Task: estimate the HSE06 hybrid DFT result for strontium iron arsenide (SrFe2As2) (I4/mmm).
Answer: electron mass in the lightest direction 0.21 m_e, electron mass in the heaviest direction 0.29 m_e, electron density of states mass 0.27 m_e, effective density of conduction states at 300 K 3.6e+18 per cm³, hole mass 0.63 m_e and hole mass in the lightest direction 0.44 m_e

Task: estimate the r2SCAN meta-GGA result for the (110) surface of PtVO4 (I41md) (top layer 2 O, then PtV).
Answer: tensile surface stress averaged over directions 1.7 N/m

Q: What does r2SCAN meta-GGA give for BaCuMgSe3 (Cmcm) (remark: metallic, and in good metals electrons carry most of the heat)?
A: The bulk over shear modulus is 2.46, the longitudinal sound speed is 3.67 km/s, the transverse sound speed is 1.89 km/s, the mean sound speed is 2.11 km/s, the Debye temperature is 217 K and the minimum lattice thermal conductivity is 0.49 W/(m K).

Q: What does r²SCAN+rVV10 give for C17H16O4S (Cc)?
A: The electrons per atom (filled shells, C 2p) is 2.7, the band centre from the valence band top (filled shells, C 2p) is -5.36 eV, the electrons per atom (filled shells, H 1s) is 0.7, the band centre from the valence band top (filled shells, H 1s) is -6.14 eV, the electrons per atom (filled shells, O 2p) is 4.4 and the band centre from the valence band top (filled shells, O 2p) is -4.88 eV.

Task: estimate the r2SCAN meta-GGA result for KFe2IO6 (R3).
Answer: largest spin moment on one atom 3.853 μB

Task: estimate the r2SCAN meta-GGA result for Ba4Ir3NbO12 (R-3m) (at T = 600 K).
Answer: lattice thermal conductivity (a) 2.1 W/(m K), lattice thermal conductivity (b) 2.1 W/(m K) and lattice thermal conductivity (c) 2.9 W/(m K)

Task: estimate the r²SCAN+SOC result for Ba2CaMg3F12 (R-3m).
Answer: valence spin splitting 0.00 meV, valence spin splitting coefficient α 0.00 eV Å, conduction spin splitting 0.00 meV and conduction spin splitting coefficient α 0.00 eV Å

Q: What does HSE06+SOC give for valence-band holes in PbTi3O7 (P21/m)?
A: The Seebeck coefficient at 300 K (doping 1e+18 per cm³) is 641 μV/K, the Seebeck coefficient at 300 K (doping 1e+19 per cm³) is 442 μV/K, the Seebeck coefficient at 300 K (doping 1e+20 per cm³) is 246 μV/K and the Seebeck coefficient at 300 K (doping 1e+21 per cm³) is 67 μV/K.